Simulation summary

AgAu₅Si (P4/mmm, tetragonal) by DFT (r2SCAN) => average Bader volume of Ag 15.6 Å³, average Bader volume of Au 19.5 Å³, average Bader volume of Si 10.4 Å³
Ba₆Zn₂Ga (Immm, orthorhombic) by DFT (r2SCAN) => average Bader volume of Ba 40.0 Å³, average Bader volume of Zn 41.5 Å³, average Bader volume of Ga 59.0 Å³
Y3Pd4Si4 (Immm) by DFT (r2SCAN) => average Bader volume of Y 15.3 Å³, average Bader volume of Pd 21.6 Å³, average Bader volume of Si 17.9 Å³
Ni₅AgZn₆ (Cmmm, orthorhombic) by DFT (r2SCAN) => average Bader volume of Ni 12.3 Å³, average Bader volume of Ag 15.9 Å³, average Bader volume of Zn 11.5 Å³
Na₂ZnSi₂O₆ (C2/c, monoclinic) by DFT (r2SCAN) => average Bader volume of Na 9.1 Å³, average Bader volume of Zn 11.4 Å³, average Bader volume of Si 2.8 Å³, average Bader volume of O 18.1 Å³
MgFeAlO₄ (P4₁22, tetragonal) by r2SCAN+U => average Bader volume of Mg 5.2 Å³, average Bader volume of Fe 7.5 Å³, average Bader volume of Al 3.2 Å³, average Bader volume of O 13.7 Å³
ordered Mg₁.₅Zn₀.₅Ga (Cmmm, orthorhombic) by DFT (r2SCAN) => average Bader volume of Mg 6.6 Å³, average Bader volume of Zn 27.5 Å³, average Bader volume of Ga 30.4 Å³
C₁₆H₁₃BrO₂S (P-1, triclinic) by r2SCAN+rVV10 => average Bader volume of C 10.4 Å³, average Bader volume of H 6.3 Å³, average Bader volume of O 16.1 Å³, average Bader volume of S 16.4 Å³, average Bader volume of Br 33.2 Å³